First-principles data

rhombohedral Ag₆CaF₈ (R3̄), hole carriers | HSE06 + spin-orbit coupling (remark: The holes are so heavy that they may hop rather than move in bands, which the calculation assumes) | highest power factor normalised by the relaxation time at 300 K: 4.6 ×10¹⁰ W/(m K² s) | highest power factor normalised by the relaxation time at 600 K: 4.1 ×10¹⁰ W/(m K² s) | highest power factor normalised by the relaxation time at 900 K: 3.6 ×10¹⁰ W/(m K² s)
Dy3AgGeS7 (P63), Ge on Dy's site, in the growth that favours it most | r²SCAN with HSE06 band edges (remark: further charges may be stable) | formation energy (charge 0, Fermi level at VBM): 1.49 eV | formation energy (charge -1, Fermi level at VBM): 2.18 eV